First-principles data

Formula & Symmetry & Case & Theory & Result \\
\hline
c-indium sesquioxide & - & Si$_\text{In}$-Ge$_\text{In}$ complex & r²SCAN & binding energy (positive if they attract) (Ge_In(+1) + Si_In(+1) → Ge_In–Si_In(+2)) -0.13 eV \\
ordered Hf$_{0.25}$Ti$_{0.75}$N & Pm$\bar{3}$m, cubic & - & r2SCAN, quasi-harmonic to first order & mean linear thermal expansion at 300 K by r2SCAN 8.2 10⁻⁶/K; mean linear thermal expansion from 300 to 1000 K by r2SCAN 9.6 10⁻⁶/K; mean Grüneisen parameter at 300 K by r2SCAN 2.15; thermal pressure coefficient at 300 K by r2SCAN 6.86 MPa/K \\
TiMoPt$_{4}$Ag$_{2}$ & P$\bar{4}$m2, tetragonal & - & EAM (force field) & elastic constant C44 65.53 GPa; Poisson's ratio (Hill average) 0.391; longitudinal speed of sound in a polycrystal 4.021 km/s; transverse speed of sound in a polycrystal 1.703 km/s; elastic Debye temperature 229.2 K \\
Ra$_{2}$CrTaO$_{6}$ & Fm$\bar{3}$m, cubic & - & HSE & calculated band gap 4.12 eV \\
In$_{3}$Ga$_{2}$P$_{2}$Bi$_{3}$ & C2, monoclinic & - & GGA-PBEsol & bulk modulus 49 GPa \\
half-Heusler TmNiSb & - & - & r²SCAN & bulk modulus 105 GPa \\
Ca$_{3}$Pd$_{9}$B$_{2}$As & P$\bar{3}$m1, trigonal & - & r²SCAN & width of hyperbolic range 0.00 eV; mean interband ε2 from 800 to 2500 nm 42 \\
Au$_{3}$InBi$_{2}$ & Cmcm, orthorhombic & - & r²SCAN & volume 24.7 Å³ per atom \\
NOClF4 & I4cm & - & r2SCAN+rVV10 shifted to the HSE06 gap & onset of direct absorption at 1 per μm 3.95 eV; calculated onset above band gap 0.02 eV; onset of direct absorption at 10 per μm 4.07 eV; direct absorption at 589 nm 0.00 per μm; efficiency of an ideal solar cell 0.5 μm thick by direct absorption 0.0 % \\
CaRu(BO$_{3}$)$_{2}$ & R$\bar{3}$, rhombohedral & - & r²SCAN & energy of formation -2.34 eV per atom \\
ordered Mg$_{0.4}$Cd$_{0.6}$Se & I$\bar{4}$m2, tetragonal & V$_\text{Se}$ defect, 2c site (0, 0.5, 0.25), most favorable growth conditions for this defect & r2SCAN+rVV10 with HSE06 band edges & formation energy with Fermi level at valence band top (charge +2) -0.64 eV; formation energy with Fermi level at valence band top (charge 0) 1.46 eV; formation energy with Fermi level at valence band top (charge -1) 3.89 eV; formation energy with Fermi level at valence band top (charge -2) 6.44 eV \\
Ca$_{3}$In$_{2}$As$_{4}$ & C2/m, monoclinic & - & GGA-PBEsol & bulk modulus 35 GPa \\
2H-WSe2 & P63/mmc & interstitial P & HSE & zero phonon line (electron capture at charge 0) 1.10 eV; relaxation energy (electron capture at charge 0) 0.07 eV; emission peak if radiative (electron capture at charge 0) 1.03 eV; emission width at 300 K (electron capture at charge 0) 0.15 eV \\
Sc2GaN3 & I4/mmm & - & r²SCAN & lowest optical phonon at the zone centre (negative if imaginary) -55.38 cm⁻¹ \\
Ca5Ge2N6 & C2/c & holes & r2SCAN + spin-orbit coupling & Seebeck coefficient at 300 K (doping 1e+18 per cm³) 617 μV/K; Seebeck coefficient at 300 K (doping 1e+19 per cm³) 419 μV/K; Seebeck coefficient at 300 K (doping 1e+20 per cm³) 225 μV/K; Seebeck coefficient at 300 K (doping 1e+21 per cm³) 66 μV/K \\
Cs6ZnTl6Ge6 & R-3 & (01-12) surface & GGA-PBEsol & surface energy 0.16 J/m² \\
CaLaNi$_{2}$Si$_{4}$ & Amm2, orthorhombic & - & TM & calculated band gap 0.00 eV \\
Sr2Zn2Al & C2/m & - & r²SCAN & net moment 0.04 μB per atom \\
KCrO$_{3}$(IO$_{3}$) & P2$_{1}$/c, monoclinic & - & r2SCAN + spin-orbit coupling & valence spin splitting 0.00 meV; valence spin splitting coefficient α 0.00 eV Å; conduction spin splitting 0.00 meV; conduction spin splitting coefficient α 0.00 eV Å \\
SnO$_{2}$ (100) [P4$_{2}$/mnm]/PdS (101) [P4$_{2}$/m] junction & - & - & r2SCAN+rVV10 & work of separation 0.853 J/m²; shortest distance across 2.07 Å; interface dipole 0.944 eV \\
PbTiF$_{5}$ & C2/c, monoclinic & - & r2SCAN+U & electron mass (along c) 13 m_e \\
ScCoC$_{2}$ & P4/nmm, tetragonal & (0 0 1) slab, terminated by ScC over C & r²SCAN & surface energy 1.68 J/m² \\
ordered Mg$_{0.8}$Zn$_{0.2}$S$_{0.8}$Te$_{0.2}$ & I$\bar{4}$, tetragonal & - & DFT-LDA & hole mass (harmonic mean over directions) 0.573 m_e; energy of mixing from Zn5S4Te and Mg5S4Te in the I-4 structure 22.11 meV/atom \\
K$_{4}$PdP$_{2}$ & R$\bar{3}$m, rhombohedral & - & PET-OMat-S (machine-learned potential) & shear modulus (Hill average) 7.96 GPa; Young's modulus (Hill average) 20.68 GPa; elastic constant C11 30.12 GPa; elastic constant C12 12.40 GPa; elastic constant C13 8.45 GPa; elastic constant C33 35.61 GPa \\